orthorhombic Ba<sub>2</sub>Zn<sub>3</sub>Sn (Fmmm, No. 69) by r²SCAN => states at the Fermi level 0.43 per eV per atom
rhombohedral YTa<sub>2</sub>Co<sub>9</sub> (R-3m, No. 166) by r²SCAN => states at the Fermi level 1.10 per eV per atom
hexagonal Pd<sub>2</sub>SbTe (P-6m2, No. 187) by r²SCAN => states at the Fermi level 0.49 per eV per atom
triclinic V<sub>2</sub>Ni<sub>5</sub>Rh<sub>2</sub> (P-1, No. 2) by r²SCAN => states at the Fermi level 0.92 per eV per atom